DFT results

- zinc-blende tantalum nitride: LDA unit cell volume 102.1 Å³, number of formula units Z 4
- Pd3Pt3Ge8 (space group P2/m): MACE-MPA-0 (machine-learned potential) cell volume 250.1 Å³, number of atoms in the cell 14
- hexagonal close-packed aluminum: r2SCAN unit cell volume (2 atoms) 32.24 Å³, volume per atom 16.12 Å³
- CoPtGa2O6 (space group Pnnm): r2SCAN+U unit-cell volume 212.4 Å³, number of atoms in the cell 20, volume per atom 10.62 Å³
- CaLaPd2As2 (space group P-3m1): r2SCAN+SOC unit cell volume (6 atoms) 131.2 Å³, volume per atom 21.86 Å³
- cubic barium stannate (space group #221): r2SCAN+D4 volume of the unit cell (Z = 1) 70.05 Å³, volume per atom 14.01 Å³
- Zn2HgSSe2 (space group #44): r2SCAN cell volume 284.9 Å³, number of formula units Z 2, volume per atom 23.74 Å³
- B3AsS6 (space group #146): r2SCAN cell volume (hexagonal axes) 856.8 Å³, number of atoms in the cell 30
- AlCoRuTa (space group #99): PET-OMat-S (machine-learned potential) volume of the conventional unit cell (4 atoms) 56.31 Å³
- BaSrTi2O6 (space group P4mm): PET-OMAD-S (machine-learned potential) volume of the unit cell (10 atoms) 122.4 Å³, volume per atom 12.24 Å³
- ZnKNaS2 (space group #156): PBEsol conventional cell volume (5 atoms) 117.8 Å³
- barium magnesium fluoride (space group #36): PET-MAD-S 1.6 (machine-learned potential) conventional cell volume 345.8 Å³, number of atoms in the cell 24
- monoclinic indium germanate: r2SCAN unit cell volume 285.3 Å³, number of formula units Z 2
- Mg2SOCl2 (space group C2): LDA unit cell volume 214.4 Å³, number of formula units Z 2
- NaCl-type silver chloride: PBE+D3(BJ) unit cell volume (8 atoms) 169.7 Å³
- PdAu4La (space group #216): HSE06 cell volume 480.3 Å³, number of formula units Z 4
- TiSb3P (space group Pm): PET-OMAD-S (machine-learned potential) unit cell volume 116.1 Å³, number of atoms in the cell 5
- HgCu2GeTe2S2 (space group #5): r2SCAN+rVV10 unit cell volume 377.9 Å³, number of formula units Z 2
- gallium vanadate (space group #30): PBEsol unit cell volume 117.2 Å³, number of atoms in the cell 12
- nickel monoaluminide (space group #59): SevenNet-0 (machine-learned potential) unit cell volume 145.5 Å³, number of atoms in the cell 12
- Al5Ti3 (space group #42): MACE-MPA-0 (machine-learned potential) unit cell volume 526.5 Å³, number of atoms in the cell 32, volume per atom 16.45 Å³
- Pd3TeO6 (space group #12): r2SCAN unit cell volume 253.6 Å³, number of formula units Z 2, volume per atom 12.68 Å³
- LuLiSi (space group #189): r2SCAN cell volume 167.9 Å³, number of formula units Z 3, volume per atom 18.66 Å³
- CrNbB2 (space group #6): MACE-MPA-0 (machine-learned potential) unit cell volume 40.28 Å³, number of formula units Z 1